[GGA-PBEsol] CuSc4MnSe8 (R3m): unit cell volume (hexagonal axes, Z = 3) = 959.7 Å³
[PET-OMat-S (machine-learned potential)] Sc4BiTeSe2 (I-4m2): unit cell volume = 379.2 Å³, number of atoms in the cell = 16
[vdW-DF-cx] AgCuGa₄ (P4/mmm): unit cell volume (Z = 1) = 104.5 Å³, volume per atom = 17.42 Å³
[MACE-MPA-0 (machine-learned potential)] Co3Ag7 (C2/m): unit cell volume = 323.6 Å³, number of formula units Z = 2
[rSCAN] Ba₄PbO₅ (I4/m): unit cell volume (20 atoms) = 407.3 Å³, volume per atom = 20.36 Å³
[rigid-ion Morse (force field)] ordered Ba₀.₅Ca₀.₅ZrO₃ (Imm2): unit cell volume (20 atoms) = 280.7 Å³
[r²SCAN+SOC] Zr₃W (Pm3̄n): unit cell volume = 165.4 Å³, number of formula units Z = 2
[PBE+D3(BJ)] ordered Sb₂S₁.₅Se₁.₅ (Pmc2₁): unit cell volume = 493.0 Å³, number of atoms in the cell = 20, volume per atom = 24.65 Å³
[r²SCAN+rVV10] CoP2O6 (P-31m) (remark: not the ground state): unit cell volume (Z = 1) = 77.00 Å³, volume per atom = 8.555 Å³
[r²SCAN] ScGe₃N₅ (P2₁/m): unit cell volume = 889.2 Å³, number of atoms in the cell = 72, volume per atom = 12.35 Å³
[GGA-PBEsol] Rb₂AcYTeS₃ (Pm): unit cell volume (8 atoms) = 252.6 Å³, volume per atom = 31.58 Å³
[r²SCAN+rVV10] Cs₂CuInCl₆ (P6̄m2): unit cell volume = 546.0 Å³, number of formula units Z = 2